Calculated properties

AlSb2Ti5 (space group I4/mcm, no. 140)
functional: r2SCAN
avg. on-site spring constant k of Ti: 135 N/m
avg. on-site spring constant k of Al: 166 N/m
avg. on-site spring constant k of Sb: 176 N/m